Computed values

Compound  Symmetry  System  Theory  Result
AgAuTeSe₃  P2₁/m  Ag-site vacancy  HSE06  transition level above valence band (0/-1) 0.02 eV; transition level below conduction band (0/-1) 0.21 eV
Cs2Al2As2O7  Imm2  (010) surface, ending in half a plane of Cs2O over AlO, from the bulk band edges  HSE06  surface electron affinity 0.19 eV
Rb₃AlO₃  C2/m  -  G0W0 with spin-orbit coupling  calculated band gap 5.43 eV
Cd₃BeSe₄  P4̄3m  -  r2SCAN and r2SCAN+rVV10  electronic permittivity 6.31; ionic permittivity 3.30; refractive index 2.51; birefringence 0.000; reflectance below the gap 0.185; electronic polarisability 30.6 Å³ per formula unit
Ga₂AlSbTe₃  Cm  -  LDA  lowest optical phonon at the zone centre (negative if imaginary) 29.54 cm⁻¹
α-quartz SiO2  P3221  N on O's site next to Zr on Si's site  r2SCAN  binding energy (positive if they attract) (N_O(+1) + Zr_Si(0) → N_O–Zr_Si(+1)) -0.07 eV; binding energy (positive if they attract) (N_O(0) + Zr_Si(0) → N_O–Zr_Si(0)) -0.33 eV; binding energy (positive if they attract) (N_O(-1) + Zr_Si(0) → N_O–Zr_Si(-1)) -0.15 eV
LiMnO₄ (lithium permanganate)  Cmcm  -  r2SCAN  rms displacement along one axis at 0 K (Li) 0.095 Å; rms displacement along one axis at 0 K (Mn) 0.043 Å; rms displacement along one axis at 0 K (O) 0.068 Å
RhGeTe  Pbca  -  r2SCAN  mean Bader basin volume (Rh) 17.7 Å³; mean Bader basin volume (Ge) 16.5 Å³; mean Bader basin volume (Te) 25.4 Å³
NiIrZn₂  P4/mmm  -  r2SCAN  unscreened plasma energy of free electrons 5.55 eV; least unscreened plasma energy over polarisations 5.07 eV; plasmonic quality −ε1/ε2 at 633 nm 0.16; sunlight absorbed by an opaque piece 39 %; daylight through a 10 nm film 22 %; mean interband ε2 from 800 to 2500 nm 25
Sr₂EuBiO₆  R3̄  -  HSE06  calculated band gap 3.34 eV
Sc6Si2BiSe3  C2/m  -  r2SCAN  elastic constant (C11) 155 GPa; elastic constant (C12) 35.1 GPa; elastic constant (C13) 35.1 GPa; elastic constant (C22) 136 GPa; elastic constant (C23) 58.2 GPa; elastic constant (C33) 137 GPa
Sc₃Ru₂Zn  P3̄m1  -  r2SCAN  electrons per atom (filled shells, Sc 3d) 1.9; band centre from the Fermi level (filled shells, Sc 3d) -1.95 eV; electrons per atom (filled shells, Ru 4d) 7.6; band centre from the Fermi level (filled shells, Ru 4d) -2.01 eV; electrons per atom (filled shells, Zn 3d) 9.9; band centre from the Fermi level (filled shells, Zn 3d) -7.43 eV